DFT (r2SCAN) predicts that C15b ZrNi<sub>5</sub> has a volume dependence of the magnetic moment, ∂ln m/∂ln V of 1.83 and an inverse volume compressibility of 197 GPa.
DFT (r2SCAN) gives trigonal CoPdSb<sub>2</sub> (P-3m1) a volume dependence of the magnetic moment, ∂ln m/∂ln V of 8.75 and an inverse volume compressibility of 117 GPa.